Computed values

Q: What does r2SCAN+rVV10 give for CuAgCs₂Br₄ (space group Fddd, No. 70)?
A: The m*h,a is 8.6 m₀ and the mh* along b is 31 m₀.